We ran PBE on Na2LiFeF6 in P-3m1 and found that its unit cell volume is 133.7 Å³ and its number of atoms in the cell is 10. We ran r²SCAN on Au<sub>2</sub>NaK<sub>3</sub>Sb<sub>2</sub> in Pm and found that its unit cell volume is 254.5 Å³ and its number of atoms in the cell is 8. When PtFe in R-3m is calculated with PBEsol, the cell volume V (hexagonal axes) is 80.98 Å³ and the number of formula units Z is 3. When hexagonal close-packed Y is calculated with PET-MAD-S 1.6 (machine-learned potential), the unit-cell volume (2 atoms) is 67.17 Å³.